Computed values

| Formula | Symmetry | System | Theory | Remark | Result |
|---|---|---|---|---|---|
| bixbyite In<sub>2</sub>O<sub>3</sub> | Ia-3, no. 206 | complex formed by a Zn-for-In substitution and an Al-for-In substitution | HSE06 | - | complex binding energy for E<sub>F</sub> at midgap (> 0 is attractive) 0.01 eV; complex binding energy for E<sub>F</sub> at the CBM (> 0 is attractive) 0.01 eV; complex binding energy for neutral pair from neutral constituents (> 0 is attractive) 0.29 eV |
| 2H-WS<sub>2</sub> | - | complex formed by a Nb-for-W substitution and a Cl-for-S substitution | HSE06 | - | complex binding energy for E<sub>F</sub> at the VBM (> 0 is attractive) 0.81 eV; complex binding energy for E<sub>F</sub> at midgap (> 0 is attractive) 0.81 eV; complex binding energy for E<sub>F</sub> at the CBM (> 0 is attractive) 0.42 eV; complex binding energy for neutral pair from neutral constituents (> 0 is attractive) 1.93 eV |
| diamond cubic Si | Fd-3m, no. 227 | complex formed by a substitutional Se impurity and a substitutional S impurity | r2SCAN | - | complex binding energy for S<sub>Si</sub><sup>•</sup> + Se<sub>Si</sub><sup>•</sup> → (S<sub>Si</sub>–Se<sub>Si</sub>)<sup>••</sup> (> 0 is attractive) 1.84 eV; complex binding energy for S<sub>Si</sub><sup>•</sup> + Se<sub>Si</sub><sup>×</sup> → (S<sub>Si</sub>–Se<sub>Si</sub>)<sup>•</sup> (> 0 is attractive) 1.99 eV; complex binding energy for S<sub>Si</sub><sup>×</sup> + Se<sub>Si</sub><sup>×</sup> → (S<sub>Si</sub>–Se<sub>Si</sub>)<sup>×</sup> (> 0 is attractive) 1.90 eV |
| monoclinic ZrO2 | P21/c | C on O's site next to N on O's site | PBE0 | a level of C_O–N_O may be missing | complex binding energy for C<sub>O</sub><sup>•••</sup> + N<sub>O</sub>′ → (C<sub>O</sub>–N<sub>O</sub>)<sup>••</sup> (> 0 is attractive) 2.60 eV; complex binding energy for C<sub>O</sub><sup>••</sup> + N<sub>O</sub>′ → (C<sub>O</sub>–N<sub>O</sub>)<sup>•</sup> (> 0 is attractive) 2.44 eV; complex binding energy for C<sub>O</sub>′′ + N<sub>O</sub>′ → (C<sub>O</sub>–N<sub>O</sub>)′′′ (> 0 is attractive) -0.40 eV |
| wurtzite AlN | P6<sub>3</sub>mc, no. 186 | complex formed by H in an interstitial position and a Ga-for-Al substitution | HSE06 | - | complex binding energy for Ga<sub>Al</sub><sup>×</sup> + H<sub>i</sub><sup>•</sup> → (Ga<sub>Al</sub>–H<sub>i</sub>)<sup>•</sup> (> 0 is attractive) 0.00 eV; complex binding energy for Ga<sub>Al</sub><sup>×</sup> + H<sub>i</sub>′ → (Ga<sub>Al</sub>–H<sub>i</sub>)′ (> 0 is attractive) 0.04 eV |
| rutile SnO<sub>2</sub> | P4<sub>2</sub>/mnm, no. 136 | complex formed by a Nb-for-Sn substitution and a Ga-for-Sn substitution | HSE06 | - | complex binding energy for Ga<sub>Sn</sub><sup>×</sup> + Nb<sub>Sn</sub><sup>•</sup> → (Ga<sub>Sn</sub>–Nb<sub>Sn</sub>)<sup>•</sup> (> 0 is attractive) 0.23 eV; complex binding energy for Ga<sub>Sn</sub>′ + Nb<sub>Sn</sub><sup>•</sup> → (Ga<sub>Sn</sub>–Nb<sub>Sn</sub>)<sup>×</sup> (> 0 is attractive) 0.57 eV |
| hafnon (HfSiO<sub>4</sub>) | - | complex formed by a Ti-for-Hf substitution and a La-for-Hf substitution | HSE06 | - | complex binding energy for La<sub>Hf</sub><sup>•</sup> + Ti<sub>Hf</sub><sup>•</sup> → (La<sub>Hf</sub>–Ti<sub>Hf</sub>)<sup>••</sup> (> 0 is attractive) 0.46 eV; complex binding energy for La<sub>Hf</sub><sup>•</sup> + Ti<sub>Hf</sub><sup>×</sup> → (La<sub>Hf</sub>–Ti<sub>Hf</sub>)<sup>•</sup> (> 0 is attractive) 0.46 eV; complex binding energy for La<sub>Hf</sub><sup>×</sup> + Ti<sub>Hf</sub><sup>×</sup> → (La<sub>Hf</sub>–Ti<sub>Hf</sub>)<sup>×</sup> (> 0 is attractive) 0.49 eV; complex binding energy for La<sub>Hf</sub>′ + Ti<sub>Hf</sub><sup>×</sup> → (La<sub>Hf</sub>–Ti<sub>Hf</sub>)′ (> 0 is attractive) 0.08 eV; complex binding energy for La<sub>Hf</sub>′ + Ti<sub>Hf</sub>′ → (La<sub>Hf</sub>–Ti<sub>Hf</sub>)′′ (> 0 is attractive) -0.22 eV; complex binding energy for La<sub>Hf</sub>′ + Ti<sub>Hf</sub>′′ → (La<sub>Hf</sub>–Ti<sub>Hf</sub>)′′′ (> 0 is attractive) -0.47 eV |
| alpha-Al<sub>2</sub>O<sub>3</sub> | R-3c, no. 167 | complex formed by a Hf-for-Al substitution and a Ge-for-Al substitution | r2SCAN | some electrons of Ge_Al–Hf_Al(-4) may be the host's own; Ge_Al–Hf_Al(-4) may not be converged; the host may rearrange around Ge_Al–Hf_Al(-4); some electrons of Ge_Al(-3) may be the host's own | complex binding energy for Ge<sub>Al</sub>′′′ + Hf<sub>Al</sub>′ → (Ge<sub>Al</sub>–Hf<sub>Al</sub>)′′′′ (> 0 is attractive) 1.43 eV |
| quartz (SiO<sub>2</sub>) | P3<sub>2</sub>21, no. 154 | complex formed by Li in an interstitial position and a C-for-O substitution | PBE0 | C_O–Li_i(+1) is lower with its parts further apart | complex binding energy for C<sub>O</sub><sup>×</sup> + Li<sub>i</sub><sup>•</sup> → (C<sub>O</sub>–Li<sub>i</sub>)<sup>•</sup> (> 0 is attractive) -0.20 eV |
| wurtzite ZnO | - | complex formed by a Si-for-Zn substitution and a S-for-O substitution | PBE0 | - | complex binding energy for S<sub>O</sub><sup>×</sup> + Si<sub>Zn</sub><sup>••</sup> → (S<sub>O</sub>–Si<sub>Zn</sub>)<sup>••</sup> (> 0 is attractive) -0.64 eV |
| cubic CdTe | - | complex formed by an In-for-Cd substitution and a Cl-for-Te substitution | HSE06 | - | complex binding energy for Cl<sub>Te</sub><sup>•</sup> + In<sub>Cd</sub><sup>•</sup> → (Cl<sub>Te</sub>–In<sub>Cd</sub>)<sup>••</sup> (> 0 is attractive) -0.43 eV; complex binding energy for Cl<sub>Te</sub><sup>•</sup> + In<sub>Cd</sub><sup>•</sup> + 2 e⁻ → (Cl<sub>Te</sub>–In<sub>Cd</sub>)<sup>×</sup> (> 0 is attractive) 0.63 eV |
| C-type Y<sub>2</sub>O<sub>3</sub> | - | complex formed by an O-site vacancy and a Ge-for-Y substitution | HSE06 | - | complex binding energy for Fermi level at the host's own trapped hole's level (> 0 is attractive) 0.62 eV; complex binding energy for E<sub>F</sub> at midgap (> 0 is attractive) 0.84 eV; complex binding energy for neutral pair from neutral constituents (> 0 is attractive) 2.34 eV |
| 4H-SiC | - | complex formed by a Sc-for-Si substitution and a F-for-C substitution | HSE06 | - | complex binding energy for E<sub>F</sub> at the VBM (> 0 is attractive) 2.35 eV; complex binding energy for E<sub>F</sub> at midgap (> 0 is attractive) 2.00 eV; complex binding energy for E<sub>F</sub> at the CBM (> 0 is attractive) 1.95 eV; complex binding energy for neutral pair from neutral constituents (> 0 is attractive) 4.38 eV |
| HfZrO4 | Pc | Ga on Hf's site next to Sc on Hf's site, an ordered alloy | HSE06 | the host may rearrange around Ga_Hf–Sc_Hf(0) | complex binding energy for Ga<sub>Hf</sub><sup>×</sup> + Sc<sub>Hf</sub><sup>×</sup> → (Ga<sub>Hf</sub>–Sc<sub>Hf</sub>)<sup>×</sup> (> 0 is attractive) 0.89 eV |
| monoclinic HfO2 | P21/c | La on Hf's site next to Zr on Hf's site | HSE06 | the host may rearrange around La_Hf(+2) | complex binding energy for Fermi level at the host's own trapped hole's level (> 0 is attractive) -0.02 eV |
| zinc-blende ZnSe | F-43m | vacancy of Zn next to interstitial H | r2SCAN | - | complex binding energy for V<sub>Zn</sub>′′ + H<sub>i</sub><sup>•</sup> → (V<sub>Zn</sub>–H<sub>i</sub>)′ (> 0 is attractive) 1.79 eV |